Calculated properties

Q: What does r²SCAN give for LiBeB2C2 (P63/mmc)?
A: The theoretical density is 2.44 g/cc, the cohesive energy is 5.63 eV/atom and the density of states at the Fermi energy is 0.039 per eV per atom.

Q: What does r2SCAN+rVV10 give for TlAgCdSe₂ (I4̄m2)?
A: The theoretical density is 7.63 g/cc, the E_hull (compound itself excluded from the hull) is 45 meV per atom and the cohesive energy is 2.88 eV/atom.

Q: What does r2SCAN+rVV10 give for I₃Cl (Pmmn)?
A: The theoretical density is 4.63 g/cc, the E_hull (compound itself excluded from the hull) is -9 meV per atom and the cohesive energy is 1.56 eV/atom.

Q: What does r²SCAN give for YAgSe2 (P212121)?
A: The theoretical density is 5.91 g/cc, the E_hull (compound itself excluded from the hull) is 10 meV per atom and the cohesive energy is 4.44 eV/atom.
Measurements on it find a density of 5.79 g/cm³ (orthorhombic, AgErSe2 type, X-ray density).

Task: estimate the r2SCAN+rVV10 result for potassium tetraselenotungstate (Pnma).
Answer: theoretical density 4.45 g/cc, E_hull (compound itself excluded from the hull) -48 meV per atom and cohesive energy 3.95 eV/atom

Task: estimate the GGA-PBE result for U₃MnSb₅ (P6₃/mcm).
Answer: theoretical density 10.39 g/cc, E_hull (compound itself excluded from the hull) -8 meV per atom, cohesive energy 4.27 eV/atom and density of states at the Fermi energy 1.81 per eV per atom

Q: What does r²SCAN give for K₄BeSb₂ (R3̄m)?
A: The theoretical density is 2.39 g/cc, the E_hull (compound itself excluded from the hull) is -13 meV per atom and the cohesive energy is 2.26 eV/atom.

Task: estimate the r²SCAN result for RhBe (Pm3̄m).
Answer: theoretical density 8.80 g/cc, E_hull (compound itself excluded from the hull) -70 meV per atom, cohesive energy 5.25 eV/atom and density of states at the Fermi energy 0.62 per eV per atom
Experimentally, it has a density of 9.036 g/cm³ (X-ray density).